Calculated properties

| Crystal | Space group | Case | Method | Remark | Result |
|---|---|---|---|---|---|
| cubic double perovskite Sr$_2$AlSbO$_6$ | - | - | r2SCAN | - | density 5.94 g/cm³; energy above competing phases -28 meV/atom; cohesive energy 5.46 eV/atom |
| Sr4InSnN2 | Amm2 | - | r2SCAN+rVV10 | - | states at the Fermi level 0.27 per eV per atom |
| Bi2CuSbO6 | P21/c, monoclinic | O-site N, on the 4e position, fractional coordinates 0.36, 0.05, 0.23 | HSE06 | further charges may be stable | transition level above valence band (0/-1) 0.56 eV; transition level below conduction band (0/-1) 2.32 eV |
| ZrHfCu | No. 123 | - | optB86b-vdW | - | computed band gap 0.00 eV |
| LaY$_3$Mn$_4$Si$_4$ | No. 99 | - | r2SCAN | - | states at the Fermi level 0.42 per eV per atom |
| ZrNiRuIn | No. 216 | - | r2SCAN | - | mean Bader basin volume (Zr) 13.3 Å³; mean Bader basin volume (Ni) 14.9 Å³; mean Bader basin volume (Ru) 20.2 Å³; mean Bader basin volume (In) 16.7 Å³ |
| Bi$_4$Ta$_2$O$_{11}$ | No. 2 | tantalum self-interstitial | r2SCAN with HSE06 band edges | further charges may be stable | zero phonon line (hole capture at charge +4) 2.46 eV; relaxation energy (hole capture at charge +4) 0.89 eV; emission peak if radiative (hole capture at charge +4) 1.58 eV; emission width at 300 K (hole capture at charge +4) 0.59 eV |
| LiMg$_4$Os$_2$H$_{13}$ | No. 194 | - | r2SCAN | - | mean Bader basin volume (Li) 3.8 Å³; mean Bader basin volume (Mg) 5.7 Å³; mean Bader basin volume (Os) 20.4 Å³; mean Bader basin volume (H) 8.3 Å³ |
| orthorhombic Ni$_2$Si | - | - | r2SCAN | - | root-mean-square Fermi velocity 3.97 10⁵ m/s |
| Ca$_2$HgSn | No. 225 | - | r2SCAN | - | energy above hull 0.0 meV/atom; cohesive energy 2.71 eV/atom; density 5.93 g/cm³; formation energy with spin-orbit coupling -0.749 eV/atom |
| I4/mmm Ba$_4$Sb$_2$O(001)/P6$_3$mc ZnO(10-10) interface | - | - | r2SCAN+rVV10 with HSE06 band edges | - | valence offset (film less substrate) 2.26 eV; conduction offset (film less substrate) 0.69 eV |
| LaAuO$_3$ | No. 57 | - | r2SCAN | - | percent change of axes for 1 percent of volume (a) 0.48; percent change of axes for 1 percent of volume (b) 0.39; percent change of axes for 1 percent of volume (c) 0.13 |
| LaCu2Zn5 | Immm | - | r2SCAN | - | resistivity times mean free path along worst axis 16.9 ×10⁻¹⁶ Ω m² |
| Be$_2$Ge$_3$O$_8$ | No. 14 | temperature: 300 | r2SCAN | - | lattice thermal conductivity in its best direction at 300 K by the Boltzmann equation in r2SCAN 15.52 W/(m K); mean lattice thermal conductivity with one isotope of each element at 300 K by the Boltzmann equation in r2SCAN 13.32 W/(m K); share of the heat-carrying phonons' scattering that is by four-phonon collisions at 300 K by the Boltzmann equation in r2SCAN 3.0 %; free path beyond which half of the heat is carried at 300 K by the Boltzmann equation in r2SCAN 68.0 nm; lattice thermal conductivity along a at 300 K by the Boltzmann equation in r2SCAN 12.02 W/(m K); lattice thermal conductivity along b at 300 K by the Boltzmann equation in r2SCAN 15.52 W/(m K) |
| Ti$_2$CoPt | No. 123 | - | r2SCAN with spin–orbit coupling | - | orbital moments (spins along c, Ti) -0.004 μB; orbital moments (spins along c, Co) 0.047 μB; orbital moments (spins along c, Pt) 0.007 μB; orbital moments (spins along a, Ti) 0.005 μB |
| Cs$_3$PuO$_4$(OH)$_2$·3H$_2$O | No. 15 | - | r2SCAN+U | - | sizes of spin moments (with spin-orbit coupling, Pu) 0.92 μB; net spin moment (with spin-orbit coupling) 0.96 μB per formula unit |
| La2Pd4AgSb3 | P-4m2 | - | r2SCAN | - | interband ε2 (0.5 eV) 67; interband ε2 (0.75 eV) 33; interband ε2 (1 eV) 19; interband ε2 (1.25 eV) 19; interband ε2 (1.5 eV) 17; interband ε2 (2 eV) 13 |
| Pd$_6$GaSe$_2$ | No. 107 | - | r2SCAN | - | states at the Fermi level per eV per atom of its element (Pd 4d) 0.38; states at the Fermi level per eV per atom of its element (Ga 4s) 0.052; states at the Fermi level per eV per atom of its element (Ga 4p) 0.11; states at the Fermi level per eV per atom of its element (Se 4p) 0.60 |
| Li$_2$MgSnSe$_3$S | No. 1 | - | r2SCAN | - | static permittivity 7.2 |
| Rb$_2$SnTe$_5$(101) surface | No. 140 | top layer half a layer of RbTe, then Te, from the bulk band edges | HSE06 | - | surface electron affinity 3.38 eV |
| Nd4Ti3SnO14 | R-3m | (10-11) surface | r2SCAN | - | surface energy 1.31 J/m² |
| Sc$_4$MnPt$_5$ | No. 123 | - | r2SCAN | - | interband ε2 (0.5 eV) 62; interband ε2 (0.75 eV) 28; interband ε2 (1 eV) 15; interband ε2 (1.25 eV) 9.0; interband ε2 (1.5 eV) 8.5; interband ε2 (2 eV) 7.8 |
| β-FeSi$_2$ | - | cobalt atom occupying a silicon lattice site (site 1 of 2), 1 in 16 | r2SCAN | - | net spin moment of the cell 5 μB; largest spin moment on one atom 1.804 μB |
| LaCoSb3 | Pbcm | - | r2SCAN+DMFT at 600 K with a fixed double counting | - | magnetic ions' share of the states at the poorer edge of the gap by DMFT, taken as 0 if there is no gap or a wide band sets it 0.00 % |
| Ca$_2$Pd$_3$ | No. 71 | - | WC | - | density of states within about 0.2 eV of the Fermi level 0.346 states/eV per atom |
| AgIr(SO$_4$)$_2$ | No. 12 | carbon atom occupying an oxygen lattice site, site 8j at 0.02 0.26 0.29 | HSE06 | - | transition level above valence band (+1/0) 0.43 eV; transition level below conduction band (+1/0) 3.20 eV; transition level above valence band (0/-1) 2.22 eV; transition level below conduction band (0/-1) 1.41 eV |
| NaCr4Ru(CO)20(C2HNF2)3(CN)F2 | P1 | - | r2SCAN+rVV10 | - | bulk modulus 12 GPa |
| InTe | No. 160 | - | r2SCAN | signs depend on the cell's orientation | second-harmonic coefficient (d22) 65.1 pm/V; second-harmonic coefficient (d31) -4.26 pm/V; second-harmonic coefficient (d33) -2.09 pm/V |
| ScNbCo$_2$Sb$_2$(010) surface | No. 31 | 8.4 Å film | HSE06 | - | computed smallest direct gap 0.536 eV |
| FeC$_6$Ge$_2$N$_6$ | No. 147 | - | r2SCAN+rVV10 | - | lowest optical phonon at the zone centre (negative if imaginary) -33.21 cm⁻¹ |
| Ti$_6$AlGe | No. 187 | - | r2SCAN | - | plasma frequency 2.44 eV; rms Fermi velocity 2.45 ×10⁵ m/s; resistivity times mean free path 22.2 ×10⁻¹⁶ Ω m²; lowest plasma frequency 2.13 eV; highest plasma frequency 2.97 eV; resistivity times mean free path along best axis 15.1 ×10⁻¹⁶ Ω m² |
| γ-TiAl | - | - | vdW-DF2 | - | elastic constant C33 159 GPa; elastic constant C44 99.8 GPa; elastic constant C66 39.3 GPa |